Formula, Space group, Theory, Result
Y5Pd2Cd, I4/mcm, r²SCAN, volume of the conventional unit cell 832.6 Å³; number of atoms in the cell 32
RuVF6, R-3, r2SCAN+rVV10, "volume of the conventional unit cell (hexagonal axes, Z = 3) 285.1 Å³; volume per atom 11.88 Å³"
Ag3CuIn2, Pm, PET-OMat-S (machine-learned potential), volume of the conventional unit cell 111.1 Å³; number of atoms in the cell 6
PtPdFe2, P4mm, PET-OMat-S (machine-learned potential), volume of the conventional unit cell 55.45 Å³; number of formula units Z 1; volume per atom 13.86 Å³